First-principles data

Task: estimate the r2SCAN meta-GGA result for V2Rh2Pd in P4/mbm.
Answer: principal component of the electric field gradient at the vanadium site 3.84 ×10²¹ V/m², η of the EFG at V 0.09, abs(CQ) for V 4.83 MHz, position of the highest-frequency peak in the vanadium NQR spectrum 1.03 MHz, principal component of the electric field gradient at the rhodium site -2.16 ×10²¹ V/m² and η of the EFG at Rh 0.67

Q: What does r2SCAN meta-GGA give for orthorhombic Sr3Ni6As4P2 in Immm?
A: The principal component of the electric field gradient at the arsenic site is 7.78 ×10²¹ V/m², the η of the EFG at As is 0.10, the abs(CQ) for As is 58.5 MHz, the position of the highest-frequency peak in the arsenic NQR spectrum is 29.3 MHz, the principal component of the electric field gradient at the phosphorus site is 5.05 ×10²¹ V/m² and the η of the EFG at P is 0.23.

Task: estimate the r2SCAN meta-GGA result for Pd2NiGa in Fmmm.
Answer: principal component of the electric field gradient at the nickel site 3.21 ×10²¹ V/m², η of the EFG at Ni 0.93, abs(CQ) for Ni 12.6 MHz, position of the highest-frequency peak in the nickel NQR spectrum 7.15 MHz, principal component of the electric field gradient at the gallium site 1.48 ×10²¹ V/m² and η of the EFG at Ga 0.33

Q: What does r2SCAN meta-GGA give for monoclinic Ca-Ag-Al compound CaAg3Al3 in P21/m?
A: The principal component of the electric field gradient at the calcium site is 0.96 ×10²¹ V/m², the η of the EFG at Ca is 0.89, the abs(CQ) for Ca is 0.945 MHz and the position of the highest-frequency peak in the calcium NQR spectrum is 0.185 MHz.